DFT results

rhombohedral ZrHSI (R3m, rhombohedral)
functional: r2SCAN+rVV10
electron band mass: 1.10 mₑ

monoclinic Ca3Al2P4 (C2/c, monoclinic), point defect P_Al
functional: r2SCAN with HSE06 band edges
remark: further charges may be stable
(+2/0) level relative to the valence band maximum: 0.75 eV
(+2/0) level's depth below the conduction band minimum: 1.18 eV
(0/-2) level relative to the valence band maximum: 1.41 eV
(0/-2) level's depth below the conduction band minimum: 0.52 eV

BiMg2O2(PO4) (Cmcm), holes
functional: r2SCAN + spin-orbit coupling
thermopower at 900 K for a doping level of 1e+18 cm⁻³: 838 μV K⁻¹
thermopower at 900 K for a doping level of 1e+19 cm⁻³: 639 μV K⁻¹
thermopower at 900 K for a doping level of 1e+20 cm⁻³: 441 μV K⁻¹
thermopower at 900 K for a doping level of 1e+21 cm⁻³: 243 μV K⁻¹

cubic FeV (Pm-3m, cubic), (001) biaxial strain, ε = -2%
functional: PET-OMat-S (machine-learned potential)
lowest q = 0 optical phonon frequency ν_opt (minus sign if imaginary): 209.0 cm^-1

Ti6ZnSn (P4/mmm), -0.75% biaxial strain in the (001) plane
functional: PBEsol+DMFT
largest long-lived d-shell local moment in the paramagnetic state: 0.258 μ_B
largest unscreened (instantaneous) d-shell local moment: 1.708 μ_B
m*/m_band: 1.289

trigonal Bi4SiSe7 (P-3m1, trigonal), point defect V_Se, Wyckoff position 2d (1/3, 2/3, 0.66), most favorable growth conditions for the defect
functional: r2SCAN+rVV10 with HSE06 band edges
remark: By its imaginary polar vibration the perfect crystal would distort at 0 K, and these numbers are for the undistorted form
defect formation energy of the +2 charge state for EF at the valence band edge: 0.38 eV
defect formation energy of the 0 charge state for EF at the valence band edge: 1.08 eV

rhombohedral CsTcF6 (R-3m, rhombohedral)
functional: r2SCAN shifted to the HSE06 gap
long-wavelength index of refraction: 1.59
electronic dielectric constant: 2.53
refractive index at 589 nm: 1.69
static electronic birefringence: 0.012
birefringence at 589 nm: 0.113
photon energy hν at the 1 per micron onset of direct absorption: 2.04 eV

monoclinic Mg2CdZnTe4 (Cm, monoclinic), ε_[001] = -1.5%, uniaxial
functional: hybrid DFT (HSE06)
calculated minimum vertical band gap: 2.281 eV
hole conductivity effective mass (directional harmonic mean): 0.387 mₑ

P63/mmc Ti2AlN(0001) on I-42m Zr3GeO8(101)
functional: r2SCAN+rVV10
shortest distance across the interface: 1.97 angstrom
interfacial dipole shift: 2.43 eV

monoclinic Cs3PO3S (P21/m, monoclinic)
functional: DFT (r2SCAN)
rate of change of the band gap with pressure: 239 meV/GPa
calculated hydrostatic deformation potential of the gap (dE_g/dlnV): -6.07 eV
calculated direct band gap deformation potential ∂Eg,dir/∂ln V: -6.07 eV
bulk modulus (K): 25.4 GPa

triclinic C9H10ClN3O (P-1, triclinic)
functional: r2SCAN+rVV10
electron effective mass at 12° from [110]: 2.5 mₑ
electron effective mass at 23° from [1−10]: 5.1 mₑ

hexagonal Mg15Zn (P-6m2, hexagonal)
functional: DFT (r2SCAN)
Zn 3d partial density of states at the Fermi level per eV per Zn atom: 0.004